Simulation summary

With DFT-r2SCAN, we obtain for Cs2BeSn4 intermetallic (space group F-43m, #216) a volume of the conventional unit cell of 978.3 Å³, a number of formula units Z of 4 and a volume per atom of 34.94 Å³.
Calculations on AlAs2In3Sb2 (space group C2, #5) with r2SCAN+rVV10 yield a unit cell volume of 475.2 Å³, a number of atoms in the cell of 16 and a volume per atom of 29.70 Å³.
With DFT-r2SCAN, we obtain for hafnium rhodium boride (HfRh3B) (space group Pm-3m, #221) a conventional cell volume of 68.75 Å³ and a number of atoms in the cell of 5.
With DFT-PBE, we obtain for Hf3TiS8 (space group P-4m2) a unit cell volume of 239.2 Å³, a number of atoms in the cell of 12 and a volume per atom of 19.93 Å³.
With rVV10, we obtain for Pt2S3Se3Zr (space group P3m1, #156) a volume of the unit cell of 198.0 Å³, a number of formula units Z of 1 and a volume per atom of 22.00 Å³.
With r2SCAN+U+rVV10, we obtain for CuFeGaGeO6 (space group Cm) a cell volume of 215.4 Å³ and a number of formula units Z of 2.
Calculations on AsCoNiSb (space group P3m1, #156) with SevenNet-l3i5 (machine-learned potential) yield a unit-cell volume (4 atoms) of 63.56 Å³ and a volume per atom of 15.89 Å³.
With r2SCAN0, we obtain for Ni2TiIn (space group Fm-3m) a unit cell volume (Z = 4) of 219.5 Å³.